| Compound | Space group | Case | Method | Remark | Direction-averaged surface stress (tensile positive) [N/m] |
|---|---|---|---|---|---|
| (1 2 1) MgRh₄ surface | I4/m | MgRh₄ termination above MgRh₄ | r²SCAN | - | 2.5 |
| (1 0 0) Hf₃SiN surface | Cmcm | Hf₃SiN termination above Hf₃SiN | r²SCAN | - | 1.8 |
| (1 0 0) BaIrIn₂ surface | Cmcm | BaIrIn₂ termination above BaIrIn₂ | r²SCAN | - | 0.6 |
| (145̄0) Gd₆BiO₁₂ surface | R3̄ | 2 O termination above Gd₆BiO₈ | r²SCAN | - | 0.8 |
| Nb5Sb4 | I4/m | (100) surface, ending in Sb over Nb | r²SCAN | - | 0.7 |
| (0 0 1) Nb₃Se₅Cl₇ surface | P2₁/m | Se termination above Nb, 2 Cl, 2 Cl and Cl | r2SCAN+rVV10 | - | 0.2 |
| (1 0 1) LaCo₂B₂ surface | I4/mmm | half a layer of La termination above Co | r²SCAN | - | 1.2 |
| (1 0 0) c-Zr₃N₄ surface | I4̄3d | half a layer of Zr termination above 2 N | r²SCAN | - | 3.0 |
| (1 0 0) Sr₂MnMoO₆ surface | I4/m | half a layer of O termination above half a layer of O and Sr₂MnMoO₂ | r2SCAN+U | - | 0.5 |
| (0 1 1) NaTbP₂S₆ surface | P1̄ | S termination above Na | r²SCAN | 4f levels left out | 0.2 |
| Ba2Cu3O5 | Immm | (101) surface, ending in Ba over O | r²SCAN | - | 1.1 |
| (0 1 0) Pd₄Si surface | Cmmm | 2 Pd termination above Si | r²SCAN | - | 2.2 |
| (0 0 1) scheelite GdVO₄ surface | - | 2 O termination above GdV | r²SCAN | - | 1.7 |
| ScTaGe | P4/nmm | (001) surface, ending in Sc over Ge | r²SCAN | - | 0.2 |
| (011̄2) Mo₆Co₇ surface | R3̄m | Mo₂Co₂ termination above Co | r²SCAN | - | 2.0 |
| Cr7Al45 | C2/m | (001) surface, ending in half a plane of Al over Al and Al | r²SCAN | - | 1.2 |